Computed values

crystal, symmetry, theory, plasma frequency [eV], root-mean-square Fermi velocity [×10⁵ m/s], ρλ [×10⁻¹⁶ Ω m²], plasma frequency along the direction where it is lowest [eV], maximum plasma energy ħω_p [eV], ρλ along the most favorable axis [×10⁻¹⁶ Ω m²]
BaMg2Ga4Al, R-3m, r²SCAN, 5.35, 8.56, 15.8, 2.49, 6.31, 11.7
La2BiTe, R-3m, r2SCAN+rVV10, 3.71, 6.42, 23.5, 3.59, 3.96, 20.8
Ca8PdAg2, "C2/m, monoclinic", r²SCAN, 3.23, 3.87, 19.9, 3.09, 3.35, 18.9
Y3In4, R-3, r²SCAN, 2.69, 3.29, 23.9, 2.51, 3.02, 19.2
Sc3Ni, "Pnma, orthorhombic", r²SCAN, 1.97, 1.68, 22.9, 1.73, 2.11, 20.1
DyCuAs2, "P4/nmm, tetragonal", r²SCAN, 5.38, 10.9, 20.4, 1.22, 6.54, 13.9
NbRuB, "Pmma, orthorhombic", r²SCAN, 3.24, 3.04, 15.5, 1.91, 4.67, 7.96
MoN, P63/mmc, r²SCAN, 6.87, 7.29, 7.86, 3.41, 8.06, 5.85